compound; space group; case; theory; remark; result
trigonal As2 S1 Y3; P-3m1, trigonal; -; r²SCAN; -; "yttrium 4d occupation number per atom 2.0; arsenic 4s occupation number per atom 1.5; occupied As 4s band center relative to the Fermi level -11.22 eV; arsenic 4p occupation number per atom 4.0; occupied As 4p band center relative to the Fermi level -3.12 eV; sulfur 3p occupation number per atom 4.7"
tetragonal PZT 50/50; I4mm, tetragonal; (100) facet; r²SCAN; -; surface formation energy 0.99 J/m²
Sc3Ga4; Immm; (110) surface; GGA-PBEsol; -; work function 3.91 eV
rhombohedral Br8 Cs1 Ga2 Hg1; R-3, rhombohedral; -; r2SCAN+rVV10; -; separation of the two highest valence bands in the VBM spin channel 1.65 eV
monoclinic Bi1 In1 Pd4 Sb2; Cm, monoclinic; chemically ordered, Cm; GGA-PBEsol; -; volume per atom 20.4 Å3/atom
rhombohedral Ba3 In1 La1 S6; R-3c, rhombohedral; -; r2SCAN+rVV10; -; K0 53 GPa
monoclinic Ca1 In4 Mg1 O8; Pm, monoclinic; -; PBEsol+D3(BJ); doubtful: it relaxed to a cell whose proportions differ from the given one's by over 8%; average electron effective mass 0.27 m_e
tetragonal Ge1 Mg1 Sr1; P4/nmm, tetragonal; -; r²SCAN; -; volume per atom 26.2 Å3/atom
monoclinic Al2 As3 K3; P21/m, monoclinic; -; r2SCAN+rVV10; without LO-TO splitting; maximum zone-center phonon frequency (no LO-TO splitting) 403 1/cm
orthorhombic As1 Sc1 Zr2; Cmcm, orthorhombic; -; r²SCAN; -; "d ln M/d ln V 2.62; hydrostatic bulk modulus 97.9 GPa"
orthorhombic Ag1 Y2; Pnma, orthorhombic; -; r²SCAN; -; "yttrium 4d occupation number per atom 2.1; occupied Y 4d band center relative to the Fermi level -1.22 eV; silver 4d occupation number per atom 9.7; occupied Ag 4d band center relative to the Fermi level -5.23 eV"
zircon-type LuVO4; I41/amd; +2% uniaxial strain along [110]; r²SCAN; -; "frequency of the lowest Γ-point optical mode (negative values denote imaginary frequencies) 100.0 1/cm; average high-frequency dielectric constant 4.132; mean long-wavelength refractive index 2.033"
trigonal As2 Li2 Na1 Y1; P-3m1, trigonal; -; r²SCAN; -; "energy above hull (E_hull) 7 meV/atom; cohesive energy (E_coh) 3.44 eV atom⁻¹; ρ 4.02 g/cm^3"
cubic calcium indate; Fd-3m, cubic; N_O center; r2SCAN with HSE06 band edges; -; "zero-phonon line energy E_ZPL for capture of a hole by the defect with charge -1 2.19 eV; Franck–Condon shift for hole capture at charge -1 0.86 eV; average vibrational quantum for hole capture by a center of charge -1 37 meV; lower bound on the HR factor for hole capture at charge -1 23.1; classical NMP hole-capture barrier (initial charge state -1) 0.51 eV; photoluminescence peak energy for radiative recombination of a valence-band hole with the defect in charge state -1 1.33 eV"
triclinic K2 O10 Pb1 Si4; P-1, triclinic; -; r²SCAN; -; "avg. Bader charge (K) 0.88 e; avg. Bader charge (Pb) 1.42 e; avg. Bader charge (Si) 3.33 e; avg. Bader charge (O) -1.65 e"
LiAlSeS; Pmm2; -; HSE; -; calculated minimum vertical gap between the valence and conduction bands 3.40 eV